Computed values

formula, symmetry, case, functional, remark, dissociation barrier of adsorbed CH₄ (r2SCAN) [eV], activation barrier Ea for dissociative adsorption of CH₄(g) calculated with the r2SCAN functional [eV], r2SCAN TS energy for CH₄ dissociation relative to the gas-phase molecule and clean surface [eV]
orthorhombic Ca₅Al₂Sb₆, "Pbam, no. 55", (041) surface, DFT (r2SCAN), "on (041), C next to Ca, H to Ca and Sb", 1.55, 1.341, 1.34